* LaRh4O8 [R-3m]: r²SCAN (remark: metallic, and in good metals electrons carry most of the heat) ratio of bulk to shear moduli (K/G) 2.04, P-wave velocity VP 5.57 km s⁻¹, transverse acoustic velocity 3.03 km s⁻¹, Debye velocity 3.38 km s⁻¹, θD 421 K, minimum lattice thermal conductivity 1.1 W m⁻¹ K⁻¹
* CaAg2SnSe4 [I222, orthorhombic]: r2SCAN and r2SCAN+rVV10 optical permittivity ε_opt 7.57, vibrational part of the static dielectric constant 7.65, refraction index 2.75, birefringence 0.391, reflectivity below the band gap 0.218, electronic dipole polarizability 34.0 Å³ per formula unit